Computed values

Within HSE06, Ra2CeS4 in Pbam is found to have a calculated energy band gap of 2.33 eV.

Zr₆ZnIn in P4/mmm, tetragonal was studied in r²SCAN, where its mean atoms-in-molecules (AIM) basin volume for Zr equals 19.9 Å³, its mean atoms-in-molecules (AIM) basin volume for Zn equals 23.1 Å³ and its mean atoms-in-molecules (AIM) basin volume for In equals 28.3 Å³.

Within rev-vdW-DF2, a neutral V(S) center (site 2 of 3) in ordered PtS₁.₅Se₀.₅ in Pm, monoclinic (24-atom cell, from the pure elements) is found to have a formation enthalpy of 2.05 eV.

Within r²SCAN, Mn₂RuIr in P4/mmm, tetragonal is found to have an electric field gradient Vzz at Mn of -0.95 ×10²¹ V/m², a magnitude of the Mn quadrupole coupling constant of 7.58 MHz, a highest Mn NQR frequency of 2.07 MHz and a (Vxx − Vyy)/Vzz at the Ru site of 0.00.

Tb₂TiO₅ in Pnma, orthorhombic was studied in r²SCAN, where its wavenumber of the most intense Raman band equals 798 cm^-1, its integrated intensity of the strongest Raman line as a percentage of the total equals 18, its scattering efficiency of the strongest Raman line equals 180 ×10⁻⁹ per cm per sr, its Raman efficiency summed over all modes equals 960 ×10⁻⁹ per cm per sr and its directionally averaged high-frequency permittivity equals 4.17.

BaAg2Cl6 in Immm was studied in r²SCAN+rVV10, where its bulk resistivity times mean free path along the axis where the product is largest equals 67.0 ×10⁻¹⁶ Ω m².

ordered AgIn₀.₅Al₀.₅Te₂ in I4̄, tetragonal was studied in GW (G₀W₀@r²SCAN), where its calculated energy band gap equals 1.64 eV.

Within r²SCAN+rVV10, a (101̄4)-oriented La₂BiS surface in R3̄m, rhombohedral is found to have a WF of 3.05 eV.

Ag3Zn2F7 in I4/mmm was studied in r²SCAN, where its E_f equals -1.85 eV atom⁻¹.

Within r²SCAN with spin–orbit coupling, electrons in Cu2HgGeSe2S2 in Fmm2 (remark: The undoped crystal's own electrons and holes change the coefficient by 10 μV/K or more up to 10¹⁸ per cm³ at 600 K and up to 10¹⁹ at 900 K, and the second set's often at heavier doping and lower temperature too. Those values hang on the gap, and on giving electrons and holes the same relaxation time. r2SCAN usually makes a gap too narrow. HSE06 gives these bands a gap of 0.81 eV) is found to have a Seebeck coefficient S at T = 300 K and doping concentration 1e+18 cm⁻³ of -191 μV K⁻¹, a Seebeck coefficient S at T = 300 K and doping concentration 1e+19 cm⁻³ of -70 μV K⁻¹ and a Seebeck coefficient S at T = 300 K and doping concentration 1e+20 cm⁻³ of -51 μV K⁻¹.

Y₈C₃OSe₄ in R3̄m, rhombohedral was studied in r²SCAN, where its resistivity ρ at 300 K equals 35.0 μΩ cm.

Within r²SCAN, LiFeBr₂I₂ in C2, monoclinic (-1.5% biaxial strain in the (001) plane) is found to have a net spin moment of 0.00 μB/atom.

Within DD-r²SCANH with spin-orbit coupling, NaInAl₂Te₄ in I422, tetragonal is found to have a bandgap difference (lowest direct − fundamental, DD-r2SCANH) of 0.05 eV.

Within DD-RSH-CAM, C on O's site in CaSe2O5 in Pbca (site 8c at 0.21 0.21 0.01) (remark: further charges may be stable) is found to have a (4+/3+) CTL above the VBM of 2.13 eV, a (4+/3+) CTL below the CBM of 4.45 eV, a (3+/2+) CTL above the VBM of 2.26 eV, a (3+/2+) CTL below the CBM of 4.32 eV, a (2+/+) CTL above the VBM of 2.44 eV and a (2+/+) CTL below the CBM of 4.14 eV.

a (112̄3)-oriented BaSnN₂ surface in R3̄m, rhombohedral was studied in r²SCAN (remark: may be polar), where its specific surface energy equals 0.23 J/m².

Within r²SCAN, a (001)-oriented Ag₃SbF₁₂ surface in P1̄, triclinic (outermost layer F, subsurface 2 F, from the bulk band edges) is found to have a surface ionization energy of 8.48 eV.